First-principles data

LiOH (P4/nmm) by r²SCAN+rVV10 => average second-order on-site IFC of Li atoms 96 N/m, average second-order on-site IFC of O atoms 365 N/m, average second-order on-site IFC of H atoms 286 N/m
ZrFe6Ge6 (P6/mmm) by r2SCAN => average second-order on-site IFC of Zr atoms 155 N/m, average second-order on-site IFC of Fe atoms 169 N/m, average second-order on-site IFC of Ge atoms 137 N/m
K$_2$Cd$_2$OSe$_2$ (#12) by r²SCAN+rVV10 => average second-order on-site IFC of K atoms 31 N/m, average second-order on-site IFC of Cd atoms 114 N/m, average second-order on-site IFC of O atoms 125 N/m, average second-order on-site IFC of Se atoms 85 N/m
BaSrGeO$_4$ (#19) by r2SCAN => average second-order on-site IFC of Ba atoms 95 N/m, average second-order on-site IFC of Sr atoms 113 N/m, average second-order on-site IFC of Ge atoms 602 N/m, average second-order on-site IFC of O atoms 198 N/m
Ca$_3$TeSe$_2$ (#164) by r²SCAN+rVV10 => average second-order on-site IFC of Ca atoms 75 N/m, average second-order on-site IFC of Te atoms 87 N/m, average second-order on-site IFC of Se atoms 79 N/m
MnIn2Cr2S6 (C2/m) by r2SCAN => average second-order on-site IFC of Mn atoms 76 N/m, average second-order on-site IFC of In atoms 82 N/m, average second-order on-site IFC of Cr atoms 138 N/m, average second-order on-site IFC of S atoms 95 N/m
K$_4$HgP$_2$ (#166) by r²SCAN+rVV10 => average second-order on-site IFC of K atoms 27 N/m, average second-order on-site IFC of Hg atoms 119 N/m, average second-order on-site IFC of P atoms 88 N/m
Cu$_3$SbSe$_4$ (#121) by r2SCAN => average second-order on-site IFC of Cu atoms 67 N/m, average second-order on-site IFC of Sb atoms 152 N/m, average second-order on-site IFC of Se atoms 114 N/m
LiCuF4 (P21/c) by r2SCAN => average second-order on-site IFC of Li atoms 45 N/m, average second-order on-site IFC of Cu atoms 502 N/m, average second-order on-site IFC of F atoms 140 N/m
Cu3Au-type Pt$_3$Zn by r2SCAN => average second-order on-site IFC of Pt atoms 176 N/m, average second-order on-site IFC of Zn atoms 84 N/m
ZrTiS$_6$ (#6) by r²SCAN+rVV10 => average second-order on-site IFC of Zr atoms 260 N/m, average second-order on-site IFC of Ti atoms 188 N/m, average second-order on-site IFC of S atoms 154 N/m
MnPO4 (C2/c) by r²SCAN+U => average second-order on-site IFC of Mn atoms 323 N/m, average second-order on-site IFC of P atoms 961 N/m, average second-order on-site IFC of O atoms 347 N/m
MgTiIrGa (#216) by r2SCAN => average second-order on-site IFC of Mg atoms 134 N/m, average second-order on-site IFC of Ti atoms 169 N/m, average second-order on-site IFC of Ir atoms 113 N/m, average second-order on-site IFC of Ga atoms 106 N/m
Cs$_2$KRhF$_6$ (#225) by r2SCAN => average second-order on-site IFC of Cs atoms 32 N/m, average second-order on-site IFC of K atoms 66 N/m, average second-order on-site IFC of Rh atoms 596 N/m, average second-order on-site IFC of F atoms 110 N/m
Cs2NaLi2I5 (C2/m) by r²SCAN+rVV10 => average second-order on-site IFC of Cs atoms 25 N/m, average second-order on-site IFC of Na atoms 22 N/m, average second-order on-site IFC of Li atoms 32 N/m, average second-order on-site IFC of I atoms 33 N/m
B2 HfCo by r2SCAN => average second-order on-site IFC of Hf atoms 178 N/m, average second-order on-site IFC of Co atoms 110 N/m